[r2SCAN meta-GGA] AgCd₃Zr₃F₂₀ [P6₃/m]: unit cell volume = 812.2 Å³, number of formula units Z = 2, volume per atom = 15.04 Å³
[MACE-MPA-0 (machine-learned potential)] Ca₂TiNbO₆ [P4/mmm]: unit cell volume = 125.3 Å³, number of formula units Z = 1, volume per atom = 12.53 Å³
[DFT-LDA] Cd₂Pb₂S₂SeTe [Amm2]: unit cell volume = 480.3 Å³, number of formula units Z = 2, volume per atom = 30.02 Å³
[r2SCAN meta-GGA] TiAg3 [P4/nmm]: unit cell volume (Z = 2) = 137.7 Å³, volume per atom = 17.21 Å³
[r²SCAN+U] Ag4Fe2Mo3O14 [R3m]: unit cell volume (hexagonal axes) = 1947 Å³, number of formula units Z = 6, volume per atom = 14.11 Å³
[r²SCAN+rVV10] Y2Mn3P4 [P63/mmc]: unit cell volume (18 atoms) = 308.7 Å³
[r²SCAN+U] Li₁₀Fe₆V(PO₄)₈ [P1]: unit cell volume = 586.0 Å³, number of atoms in the cell = 57
[HSE06 hybrid DFT] NaHS (sodium hydrosulfide) [P2₁/m]: unit cell volume (Z = 2) = 103.9 Å³
[DFT (PBE)] Hf₂ZrC₃ [C2/m]: unit cell volume (12 atoms) = 153.4 Å³
[r2SCAN meta-GGA] Ru₉Rh [P6̄m2]: unit cell volume = 135.7 Å³, number of formula units Z = 1
[SevenNet-l3i5 (machine-learned potential)] Na₂H₄BO₄Cl [P4/nmm]: unit cell volume (24 atoms) = 261.0 Å³, volume per atom = 10.87 Å³
[r2SCAN meta-GGA] CsAgTe [P6₃/mmc]: unit cell volume = 226.8 Å³, number of atoms in the cell = 6
[rev-vdW-DF2] TiSnPtTe6 [Cm]: unit cell volume = 510.5 Å³, number of formula units Z = 2
[SevenNet-l3i5 (machine-learned potential)] MgSc₂GeO₆ [P3̄m1]: unit cell volume (10 atoms) = 127.4 Å³, volume per atom = 12.74 Å³
[DFT (PBEsol)] RuCoAl₂ [P4/mmm]: unit cell volume (Z = 1) = 49.12 Å³
[r2SCAN meta-GGA] HfCoIrAl [F-43m]: unit cell volume (Z = 4) = 237.1 Å³
[DFT (PBEsol)] SrY3Mg2 [P6/mmm]: unit cell volume = 205.1 Å³, number of atoms in the cell = 6
[DFT (PBEsol)] CdAl3N [Pm-3m]: unit cell volume = 71.60 Å³, number of formula units Z = 1
[r²SCAN+U] MnTcI2Br4 [C2]: unit cell volume (Z = 2) = 531.0 Å³
[r2SCAN meta-GGA] Ag₄Mg₈ZnAl₃Te₁₆ [P1]: unit cell volume (Z = 1) = 1030 Å³, volume per atom = 32.20 Å³
[SevenNet-0 (machine-learned potential)] ZrRuFeSi [F-43m]: unit cell volume (16 atoms) = 228.3 Å³, volume per atom = 14.27 Å³
[PET-OMat-S (machine-learned potential)] CoCu₅ [Cmmm]: unit cell volume = 139.8 Å³, number of atoms in the cell = 12, volume per atom = 11.65 Å³
[DFT (PBEsol)] PdPt2Sn4 [Cm]: unit cell volume = 285.2 Å³, number of formula units Z = 2
[GFN1-xTB (tight binding)] Nb2Mo2S5Se3 [P3m1]: unit cell volume = 211.8 Å³, number of formula units Z = 1